Crystal	Symmetry	Theory	Result
monoclinic Au₂Ga₂Se₃Te	#5	rev-vdW-DF2	volume of the conventional unit cell 420.4 Å³; number of formula units Z 2; volume per atom 26.27 Å³
trigonal Mg₂In₂Se₃Te₂	#164	r²SCAN+D3(BJ)	unit cell volume (Z = 1) 253.3 Å³; volume per atom 28.15 Å³
Li3Al2Sb2	C2/m	DFT (PBEsol)	volume of the unit cell (14 atoms) 290.1 Å³
tetragonal Li₂ZnGeTe₄	#121	PBEsol+U	volume of the conventional unit cell (Z = 2) 457.4 Å³
tetragonal SrRhFeB₂	#119	DFT (PBEsol)	volume of the conventional unit cell 148.7 Å³; number of atoms in the cell 10; volume per atom 14.87 Å³
rhombohedral BiSc₃(BO₃)₄	#155	r2SCAN meta-GGA	cell volume (hexagonal axes) 659.4 Å³; number of formula units Z 3
monoclinic Zr₂Te₃S₃	#6	r²SCAN+rVV10	conventional cell volume (8 atoms) 208.6 Å³
Rb2Ti6O13	C2/m	HSE06 hybrid DFT	unit cell volume (42 atoms) 543.1 Å³
orthorhombic Y₂CoPdAl₄	#38	r2SCAN meta-GGA	volume of the conventional unit cell (16 atoms) 295.7 Å³
KCuO2	Cmcm	r2SCAN meta-GGA	unit cell volume 276.3 Å³; number of atoms in the cell 16
NaH3ZnO3	P42bc	r2SCAN meta-GGA	unit cell volume (64 atoms) 606.9 Å³
rhombohedral CdSrNF	#160	DFT (PBEsol)	conventional cell volume (hexagonal axes) 208.3 Å³; number of formula units Z 3; volume per atom 17.36 Å³